Simulation summary

Crystal; Space group; Theory; Result
Ga3AlP3Sb; Amm2, No. 38; GGA-PBEsol; unit cell volume (16 atoms) 354.3 Å³
K3TaBr8; P63mc; r2SCAN+rVV10; "cell volume V 780.7 Å³; number of atoms in the cell 24; volume per atom 32.53 Å³"
Pb3AsI3; P21/m; r2SCAN+rVV10; volume of the conventional unit cell (Z = 2) 517.9 Å³
BiSbTe3; P21/m; BLYP+D3; "conventional cell volume 377.3 Å³; number of formula units Z 2; volume per atom 37.73 Å³"
sodium telluride Na2Te5; C2/m, No. 12; PET-MAD-S 1.6 (machine-learned potential); "unit cell volume 469.0 Å³; number of formula units Z 2; volume per atom 33.50 Å³"
Ba-Cu-Bi compound BaCuBi; P-6m2, No. 187; LDA; "unit cell volume (3 atoms) 86.30 Å³; volume per atom 28.77 Å³"
spinel CuCr2S4; -; SevenNet-0 (machine-learned potential); "unit cell volume 956.6 Å³; number of formula units Z 8; volume per atom 17.08 Å³"
hafnium telluride Hf5Te; C2/m, No. 12; HSE; unit cell volume (12 atoms) 268.6 Å³